Crystal & Symmetry & Method & Result \\
\hline
monoclinic ThZrO₄ & P2₁ & DFT-r2SCAN & unit cell volume 158.8 Å³; number of atoms in the cell 12; volume per atom 13.23 Å³ \\
monoclinic HfTiS₄ & P2₁ & SevenNet-l3i5 (machine-learned potential) & volume of the unit cell 223.5 Å³; number of formula units Z 2; volume per atom 18.63 Å³ \\